Computed values

At the DFT-PBEsol level, KRhTe₂ [P-3m1, no. 164] shows a θD from the mean sound velocity of 226.0 K.
At the SevenNet-l3i5 (machine-learned potential) level, calcium trisulfide (CaS₃) [Aea2, no. 41] (remark: doubtful: it relaxed to a cell whose proportions differ from the given one's by over 8%) shows a θD from the mean sound velocity of 268.8 K.
At the DFT-HSE06 level, AlAuZr [P-6m2, no. 187] shows a θD from the mean sound velocity of 349.9 K.
According to PET-MAD-S 1.6 (machine-learned potential), YScTa2Ir4Sb4 [Pm] (1 + 1 superlattice) has a θD from the mean sound velocity of 273.8 K.
According to DFT-PBEsol, GeI₆RbSb [P312, no. 149] has a θD from the mean sound velocity of 82.51 K.
According to PET-MAD-S 1.6 (machine-learned potential), ordered WRu₃Al₀.₅Ga₁.₅ [I4mm, no. 107] has a θD from the mean sound velocity of 380.1 K.
According to DFT-PBEsol, KLiPb₂S₃ [Cm, no. 8] has a θD from the mean sound velocity of 136.2 K.
According to DFT-PBEsol, ordered Sc₀.₅In₀.₂₅Al₀.₂₅N [Pm, no. 6] has a θD from the mean sound velocity of 479.1 K.
At the DFT-PBEsol level, PdSc₂Ti [P4/mmm, no. 123] shows a θD from the mean sound velocity of 356.2 K.
At the DFT-PBEsol level, Lu3ZrAs4 [Cmmm] shows a θD from the mean sound velocity of 322.6 K.
At the DFT-PBEsol level, CuGaSiTe₄ [I-4, no. 82] shows a θD from the mean sound velocity of 210.4 K.
According to PET-OMat-S (machine-learned potential), CrGaInO₆Sc [R3, no. 146] has a θD from the mean sound velocity of 558.6 K.
At the DFT-PBEsol level, Ti5MoMn6 [Immm] shows a θD from the mean sound velocity of 500.9 K.
According to PET-MAD-S 1.6 (machine-learned potential), Ta2GaC [R-3m] has a θD from the mean sound velocity of 307.9 K.
At the DFT-PBEsol level, GaOPSr [P3m1, no. 156] shows a θD from the mean sound velocity of 371.5 K.
According to DFT-PBEsol, MoNbSi₈W₂ [Cmmm, no. 65] has a θD from the mean sound velocity of 643.6 K.